r2SCAN with spin–orbit coupling run on ScWN3 in P21/m, holes finished: peak τ-scaled power factor σS²/τ at 300 K = 13 ×10¹⁰ W/(m K² s), peak τ-scaled power factor σS²/τ at 600 K = 28 ×10¹⁰ W/(m K² s), peak τ-scaled power factor σS²/τ at 900 K = 42 ×10¹⁰ W/(m K² s)
r2SCAN with spin–orbit coupling run on copper germanium sulphide (Cu2GeS3) in #44, mobile electrons (remark: The undoped crystal's own electrons and holes change the coefficient by 10 μV/K or more up to 10¹⁹ per cm³ at 300 K, up to 10²⁰ at 600 K and up to 10²⁰ at 900 K, and the second set's often at heavier doping and lower temperature too. Those values hang on the overlap, and on giving electrons and holes the same relaxation time. r2SCAN can close a real gap. HSE06 gives these bands a gap of 0.65 eV) finished: peak τ-scaled power factor σS²/τ at 300 K = 8.2 ×10¹⁰ W/(m K² s), peak τ-scaled power factor σS²/τ at 600 K = 23 ×10¹⁰ W/(m K² s), peak τ-scaled power factor σS²/τ at 900 K = 34 ×10¹⁰ W/(m K² s)
r2SCAN with spin–orbit coupling run on Ga2SnO4 in Ama2, electrons finished: peak τ-scaled power factor σS²/τ at 300 K = 17 ×10¹⁰ W/(m K² s), peak τ-scaled power factor σS²/τ at 600 K = 37 ×10¹⁰ W/(m K² s), peak τ-scaled power factor σS²/τ at 900 K = 47 ×10¹⁰ W/(m K² s)
HSE06 with spin–orbit coupling run on CuInSeS in #9, mobile electrons finished: peak τ-scaled power factor σS²/τ at 300 K = 1.3 ×10¹⁰ W/(m K² s), peak τ-scaled power factor σS²/τ at 600 K = 3.6 ×10¹⁰ W/(m K² s), peak τ-scaled power factor σS²/τ at 900 K = 6.6 ×10¹⁰ W/(m K² s)
HSE06 with spin–orbit coupling run on elpasolite Cs2NaBiF6 in Fm-3m, electrons finished: peak τ-scaled power factor σS²/τ at 300 K = 5.3 ×10¹⁰ W/(m K² s), peak τ-scaled power factor σS²/τ at 600 K = 12 ×10¹⁰ W/(m K² s), peak τ-scaled power factor σS²/τ at 900 K = 14 ×10¹⁰ W/(m K² s)
r2SCAN with spin–orbit coupling run on C7H2Ag2O6 in C2/c, electrons (remark: The electrons are so heavy that they may hop rather than move in bands, which the calculation assumes) finished: peak τ-scaled power factor σS²/τ at 300 K = 9.8 ×10¹⁰ W/(m K² s), peak τ-scaled power factor σS²/τ at 600 K = 9.4 ×10¹⁰ W/(m K² s)
r2SCAN with spin–orbit coupling run on Ge(SeO3)2 in P21/c, holes (remark: The holes are so heavy that they may hop rather than move in bands, which the calculation assumes) finished: peak τ-scaled power factor σS²/τ at 300 K = 13 ×10¹⁰ W/(m K² s), peak τ-scaled power factor σS²/τ at 600 K = 16 ×10¹⁰ W/(m K² s), peak τ-scaled power factor σS²/τ at 900 K = 16 ×10¹⁰ W/(m K² s)
r2SCAN with spin–orbit coupling run on SrCd2As2 in #164, p-type carriers (remark: The undoped crystal's own electrons and holes change the coefficient by 10 μV/K or more up to 10¹⁸ per cm³ at 900 K, and the second set's often at heavier doping and lower temperature too. Those values hang on the gap, and on giving electrons and holes the same relaxation time. r2SCAN usually makes a gap too narrow. HSE06 gives these bands a gap of 0.84 eV) finished: peak τ-scaled power factor σS²/τ at 300 K = 5.4 ×10¹⁰ W/(m K² s), peak τ-scaled power factor σS²/τ at 600 K = 20 ×10¹⁰ W/(m K² s), peak τ-scaled power factor σS²/τ at 900 K = 40 ×10¹⁰ W/(m K² s)
r2SCAN with spin–orbit coupling run on BaAgScSe2S in Cmcm, holes finished: maximum PF/τ at 300 K with a Seebeck coefficient of at least 100 μV/K in magnitude = 3.5 ×10¹⁰ W/(m K² s), maximum PF/τ at 600 K with a Seebeck coefficient of at least 100 μV/K in magnitude = 14 ×10¹⁰ W/(m K² s)
HSE06 with spin–orbit coupling run on ordered Sr0.5Ca1.5Si in #26, p-type carriers finished: peak τ-scaled power factor σS²/τ at 300 K = 6.6 ×10¹⁰ W/(m K² s), peak τ-scaled power factor σS²/τ at 600 K = 15 ×10¹⁰ W/(m K² s), peak τ-scaled power factor σS²/τ at 900 K = 22 ×10¹⁰ W/(m K² s)
r2SCAN with spin–orbit coupling run on sodium tetrachlorogallate (NaGaCl4) in #19, p-type carriers (remark: The holes are so heavy that they may hop rather than move in bands, which the calculation assumes) finished: peak τ-scaled power factor σS²/τ at 300 K = 5.5 ×10¹⁰ W/(m K² s), peak τ-scaled power factor σS²/τ at 600 K = 7.0 ×10¹⁰ W/(m K² s)
HSE06 with spin–orbit coupling run on γ0-lithium magnesium orthosilicate, p-type carriers (remark: The holes are so heavy that they may hop rather than move in bands, which the calculation assumes) finished: peak τ-scaled power factor σS²/τ at 300 K = 13 ×10¹⁰ W/(m K² s), peak τ-scaled power factor σS²/τ at 600 K = 14 ×10¹⁰ W/(m K² s), peak τ-scaled power factor σS²/τ at 900 K = 14 ×10¹⁰ W/(m K² s)
HSE06 with spin–orbit coupling run on NaGaGe2O6 pyroxene, mobile electrons finished: peak τ-scaled power factor σS²/τ at 300 K = 2.4 ×10¹⁰ W/(m K² s), peak τ-scaled power factor σS²/τ at 600 K = 6.7 ×10¹⁰ W/(m K² s), peak τ-scaled power factor σS²/τ at 900 K = 12 ×10¹⁰ W/(m K² s)
HSE06 with spin–orbit coupling run on half-Heusler lithium zinc nitride, p-type carriers finished: peak τ-scaled power factor σS²/τ at 300 K = 19 ×10¹⁰ W/(m K² s), peak τ-scaled power factor σS²/τ at 600 K = 52 ×10¹⁰ W/(m K² s), peak τ-scaled power factor σS²/τ at 900 K = 90 ×10¹⁰ W/(m K² s)
r2SCAN with spin–orbit coupling run on chalcopyrite Ga0.5Al0.5As, mobile electrons finished: peak τ-scaled power factor σS²/τ at 300 K = 22 ×10¹⁰ W/(m K² s), peak τ-scaled power factor σS²/τ at 600 K = 72 ×10¹⁰ W/(m K² s), peak τ-scaled power factor σS²/τ at 900 K = 130 ×10¹⁰ W/(m K² s)
r2SCAN with spin–orbit coupling run on zirconium orthogermanate (ZrGeO4) in #141, mobile electrons finished: peak τ-scaled power factor σS²/τ at 300 K = 9.3 ×10¹⁰ W/(m K² s), peak τ-scaled power factor σS²/τ at 600 K = 27 ×10¹⁰ W/(m K² s), peak τ-scaled power factor σS²/τ at 900 K = 43 ×10¹⁰ W/(m K² s)
r2SCAN with spin–orbit coupling run on alpha-YPS, p-type carriers (remark: The holes are so heavy that they may hop rather than move in bands, which the calculation assumes) finished: peak τ-scaled power factor σS²/τ at 300 K = 1.9 ×10¹⁰ W/(m K² s), peak τ-scaled power factor σS²/τ at 600 K = 2.4 ×10¹⁰ W/(m K² s), peak τ-scaled power factor σS²/τ at 900 K = 3.0 ×10¹⁰ W/(m K² s)
HSE06 with spin–orbit coupling run on InGeO3 in #162, mobile electrons finished: peak τ-scaled power factor σS²/τ at 300 K = 2.2 ×10¹⁰ W/(m K² s), peak τ-scaled power factor σS²/τ at 600 K = 5.9 ×10¹⁰ W/(m K² s), peak τ-scaled power factor σS²/τ at 900 K = 11 ×10¹⁰ W/(m K² s)
HSE06 with spin–orbit coupling run on L-antimony(III) oxide fluoride, mobile electrons finished: peak τ-scaled power factor σS²/τ at 300 K = 8.1 ×10¹⁰ W/(m K² s), peak τ-scaled power factor σS²/τ at 600 K = 27 ×10¹⁰ W/(m K² s), peak τ-scaled power factor σS²/τ at 900 K = 52 ×10¹⁰ W/(m K² s)
HSE06 with spin–orbit coupling run on Pb2(HF2)(PF6)F2 in #2, mobile electrons finished: peak τ-scaled power factor σS²/τ at 300 K = 12 ×10¹⁰ W/(m K² s), peak τ-scaled power factor σS²/τ at 600 K = 17 ×10¹⁰ W/(m K² s), peak τ-scaled power factor σS²/τ at 900 K = 20 ×10¹⁰ W/(m K² s)
HSE06 with spin–orbit coupling run on germanium(II) telluride (GeTe) in #62, mobile electrons finished: peak τ-scaled power factor σS²/τ at 300 K = 10 ×10¹⁰ W/(m K² s), peak τ-scaled power factor σS²/τ at 600 K = 30 ×10¹⁰ W/(m K² s), peak τ-scaled power factor σS²/τ at 900 K = 57 ×10¹⁰ W/(m K² s)
r2SCAN with spin–orbit coupling run on CaMgS2 in R-3m, holes finished: peak τ-scaled power factor σS²/τ at 300 K = 9.8 ×10¹⁰ W/(m K² s), peak τ-scaled power factor σS²/τ at 600 K = 30 ×10¹⁰ W/(m K² s), peak τ-scaled power factor σS²/τ at 900 K = 51 ×10¹⁰ W/(m K² s)
r2SCAN with spin–orbit coupling run on Y3Cu3Sb4 in #220, mobile electrons (remark: The undoped crystal's own electrons and holes change the coefficient by 10 μV/K or more up to 10¹⁹ per cm³ at 600 K and up to 10¹⁹ at 900 K, and the second set's often at heavier doping and lower temperature too. Those values hang on the gap, and on giving electrons and holes the same relaxation time. r2SCAN usually makes a gap too narrow. HSE06 gives these bands a gap of 0.51 eV) finished: peak τ-scaled power factor σS²/τ at 300 K = 4.0 ×10¹⁰ W/(m K² s), peak τ-scaled power factor σS²/τ at 600 K = 11 ×10¹⁰ W/(m K² s), peak τ-scaled power factor σS²/τ at 900 K = 20 ×10¹⁰ W/(m K² s)
r2SCAN with spin–orbit coupling run on BaAs2F8 in #12, mobile electrons finished: peak τ-scaled power factor σS²/τ at 300 K = 12 ×10¹⁰ W/(m K² s), peak τ-scaled power factor σS²/τ at 600 K = 23 ×10¹⁰ W/(m K² s), peak τ-scaled power factor σS²/τ at 900 K = 30 ×10¹⁰ W/(m K² s)
HSE06 with spin–orbit coupling run on Na5H7Se4O18 in #2, p-type carriers (remark: The holes are so heavy that they may hop rather than move in bands, which the calculation assumes) finished: peak τ-scaled power factor σS²/τ at 300 K = 7.4 ×10¹⁰ W/(m K² s), peak τ-scaled power factor σS²/τ at 600 K = 6.4 ×10¹⁰ W/(m K² s), peak τ-scaled power factor σS²/τ at 900 K = 5.5 ×10¹⁰ W/(m K² s)
HSE06 with spin–orbit coupling run on BiV3O9 in #20, mobile electrons (remark: The electrons are so heavy that they may hop rather than move in bands, which the calculation assumes) finished: peak τ-scaled power factor σS²/τ at 300 K = 4.9 ×10¹⁰ W/(m K² s), peak τ-scaled power factor σS²/τ at 600 K = 5.5 ×10¹⁰ W/(m K² s), peak τ-scaled power factor σS²/τ at 900 K = 5.6 ×10¹⁰ W/(m K² s)
r2SCAN with spin–orbit coupling run on ordered In0.25Ga0.75As in #215, mobile electrons (remark: The undoped crystal's own electrons and holes change the coefficient by 10 μV/K or more up to 10¹⁸ per cm³ at 900 K, and the second set's often at heavier doping and lower temperature too. Those values hang on the gap, and on giving electrons and holes the same relaxation time. r2SCAN usually makes a gap too narrow. HSE06 gives these bands a gap of 0.89 eV) finished: maximum PF/τ at 300 K with a Seebeck coefficient of at least 100 μV/K in magnitude = 0.76 ×10¹⁰ W/(m K² s), maximum PF/τ at 600 K with a Seebeck coefficient of at least 100 μV/K in magnitude = 2.1 ×10¹⁰ W/(m K² s)
r2SCAN with spin–orbit coupling run on In2TeS2 in #109, mobile electrons finished: maximum PF/τ at 600 K with a Seebeck coefficient of at least 100 μV/K in magnitude = 5.3 ×10¹⁰ W/(m K² s), maximum PF/τ at 900 K with a Seebeck coefficient of at least 100 μV/K in magnitude = 11 ×10¹⁰ W/(m K² s)
r2SCAN with spin–orbit coupling run on primitive-mixed CuAu copper zinc tin sulphide, mobile electrons (remark: The undoped crystal's own electrons and holes change the coefficient by 10 μV/K or more up to 10¹⁸ per cm³ at 300 K, up to 10¹⁹ at 600 K and up to 10²⁰ at 900 K, and the second set's often at heavier doping and lower temperature too. Those values hang on the gap, and on giving electrons and holes the same relaxation time. r2SCAN usually makes a gap too narrow. HSE06 gives these bands a gap of 0.98 eV) finished: maximum PF/τ at 300 K with a Seebeck coefficient of at least 100 μV/K in magnitude = 2.9 ×10¹⁰ W/(m K² s)
r2SCAN with spin–orbit coupling run on TiSnF6 in #15, p-type carriers finished: peak τ-scaled power factor σS²/τ at 300 K = 13 ×10¹⁰ W/(m K² s)
r2SCAN with spin–orbit coupling run on hexagonal lanthanum(III) phosphate, mobile electrons (remark: The electrons are so heavy that they may hop rather than move in bands, which the calculation assumes) finished: peak τ-scaled power factor σS²/τ at 300 K = 0.87 ×10¹⁰ W/(m K² s), peak τ-scaled power factor σS²/τ at 600 K = 0.75 ×10¹⁰ W/(m K² s), peak τ-scaled power factor σS²/τ at 900 K = 0.65 ×10¹⁰ W/(m K² s)
HSE06 with spin–orbit coupling run on K2ZnSb(SH)S3 in #2, mobile electrons finished: peak τ-scaled power factor σS²/τ at 300 K = 9.8 ×10¹⁰ W/(m K² s), peak τ-scaled power factor σS²/τ at 600 K = 15 ×10¹⁰ W/(m K² s), peak τ-scaled power factor σS²/τ at 900 K = 18 ×10¹⁰ W/(m K² s)